Calculations on a (110) slab of Al7Ag3 (parent-cubic {551} orientation, thickness of about 12 Å, with replacement of the outermost aluminum by cobalt) with HSE (remark: doubtful) yield a work function of 4.25 eV.
Calculations on the (130) surface plane of Sc4SiS2 (Cmcm) with r²SCAN yield a work function of 3.43 eV.
With r²SCAN, we obtain for the (10-1) surface plane of NiHf2P (P21/m) (NiP termination above 2 Hf) a work function of 4.15 eV.
Calculations on the (11-20) surface plane of Co3Rh2Ru2 (R3m) (d_slab = 3.9 Å) with vdW-DF2 yield a work function of 4.84 eV.
With r2SCAN+rVV10, we obtain for the (131) surface plane of Bi5Sc6Te (C2/m) (Bi5Sc6Te termination above Bi5Sc6Te) a work function of 3.91 eV.
Calculations on the (021) surface plane of Ga7Y2 (C2/m) with r²SCAN yield a work function of 3.52 eV.
With r²SCAN, we obtain for the (100) surface of Au3In (Pmmn) (ending in Au3In over Au3In) a work function of 4.81 eV.
With r²SCAN, we obtain for the (011) surface plane of MoHfN3 (Cmcm) a work function of 4.83 eV.
Calculations on the (11-20) surface of Zr5Sn4 (P63/mcm) with r²SCAN yield a work function of 3.98 eV.
Calculations on the (111) surface plane of L12 Ga3Ho with r²SCAN yield a work function of 4.08 eV.
With r²SCAN, we obtain for the (011) surface plane of Ti4GeSi7 (I212121) (TiSi2 termination above TiGeSi) a work function of 4.24 eV.
Calculations on the (111) surface of Fe6CoSi (P4/mmm) with r²SCAN yield a work function of 4.17 eV.